r2SCAN+rVV10 predicts that C₂₀H₁₆N₄O₁₆Pr₂ (P-1) has a hole mass (at 13° from b) of 26 m_e and a hole mass (at 4° from a) of 50 m_e. r2SCAN+rVV10 gives LiCrP₂S₇ (C2) a hole mass (along a) of 2.2 m_e and a hole mass (along b) of 3.9 m_e. r2SCAN+rVV10 gives TaNb3Se8 (Pm) a hole mass (along b) of 1.2 m_e, a hole mass (at 3° from a) of 4.4 m_e and a hole mass (at 3° from the normal to the ab plane) of 18 m_e. r2SCAN predicts that Sr₃MgRu₂O₉ (P-3m1) has a hole mass (in the ab plane) of 2.6 m_e and a hole mass (along c) of 4.3 m_e. r2SCAN gives Sr₄Sn₄O₁₁ (P1) a hole mass (at 7° from [1−10]) of 0.54 m_e, a hole mass (at 7° from [110]) of 0.89 m_e and a hole mass (normal to the ab plane) of 11 m_e. r2SCAN+rVV10 gives PbBr₃ (C2/m) a hole mass (at 16° from a) of 1.2 m_e, a hole mass (along b) of 2.5 m_e and a hole mass (at 16° from the normal to the ab plane) of 9.8 m_e. r2SCAN+rVV10 predicts that CaCuScTe₃ (Cmcm) has a hole mass (along a) of 0.36 m_e, a hole mass (along c) of 0.36 m_e and a hole mass (along b) of 1.2 m_e. r2SCAN+rVV10 gives C₁₂H₁₆O₄ (P-1) a hole mass (at 18° from [1−1−1]) of 8.1 m_e and a hole mass (at 21° from [1−11]) of 8.9 m_e. r2SCAN predicts that La5Si3N9 (Cmce) has a hole mass (along a) of 1.2 m_e, a hole mass (along b) of 1.6 m_e and a hole mass (along c) of 2.0 m_e. r2SCAN+rVV10 predicts that C₁₈H₁₆N₄Pt (C2/c) has a hole mass (along c) of 1.3 m_e and a hole mass (along b) of 32 m_e. r2SCAN+rVV10 gives Na2AsTe2 (P212121) a hole mass (along b) of 1.6 m_e, a hole mass (along c) of 3.1 m_e and a hole mass (along a) of 3.1 m_e. r2SCAN predicts that AgMg₂InS₄ (Cm) has a hole mass (along b) of 0.42 m_e and a hole mass (at 3° from c) of 3.6 m_e. r2SCAN+rVV10 gives C₃H₉Cl₃GaOP (Cc) a hole mass (at 13° from [101]) of 7.0 m_e, a hole mass (along b) of 11 m_e and a hole mass (at 11° from [10−1]) of 23 m_e. r2SCAN+U predicts that HTB-FeF₃ has a hole mass (along b) of 3.5 m_e, a hole mass (along c) of 10 m_e and a hole mass (along a) of 22 m_e. r2SCAN+rVV10 gives CaV2O2F8 (C2/m) a hole mass (at 13° from a) of 1.9 m_e and a hole mass (at 13° from the normal to the ab plane) of 6.7 m_e. r2SCAN+rVV10 predicts that Sr6N3I2Cl (P-3m1) has a hole mass (in the ab plane) of 9.1 m_e. r2SCAN predicts that Bi₂CuPtO₆ (P2₁/c) has a hole mass (at 15° from c) of 2.4 m_e, a hole mass (at 15° from the normal to the bc plane) of 3.0 m_e and a hole mass (along b) of 3.5 m_e. r2SCAN+U gives NbWO₄ (Cmmm) a hole mass (along b) of 0.82 m_e, a hole mass (along a) of 2.0 m_e and a hole mass (along c) of 3.3 m_e. r2SCAN gives K₂Cr₂HAsO₁₀ (P3₂) a hole mass (in the ab plane) of 28 m_e. r2SCAN gives CsCrO₃Cl (Pnma) a hole mass (along a) of 2.7 m_e and a hole mass (along b) of 9.2 m_e. r2SCAN gives Sc₂(SeO₃)₃ (P6₃/m) a hole mass (in the ab plane) of 5.2 m_e and a hole mass (along c) of 20 m_e. r2SCAN gives CeCuOS (P4/nmm) a hole mass (in the ab plane) of 9.8 m_e and a hole mass (along c) of 13 m_e. r2SCAN+rVV10 gives Na₂AsBr₅ (C2) a hole mass (at 5° from c) of 1.4 m_e, a hole mass (along b) of 2.7 m_e and a hole mass (at 5° from the normal to the bc plane) of 7.6 m_e. r2SCAN+rVV10 predicts that h-BN (P6₃/mmc) has a hole mass (in the ab plane) of 1.3 m_e and a hole mass (along c) of 4.7 m_e.